Simulation summary

| compound | symmetry | theory | mass per unit volume [g/cm3] | energy relative to competing phases [meV/atom] | E_coh per atom [eV/atom] | observed |
|---|---|---|---|---|---|---|
| Sc2Zr5O13 | R3 | DFT-r2SCAN | 5.45 | 38 | 7.40 | Sc2Zr5O13 (R-3): density = 5420 kg/m³ |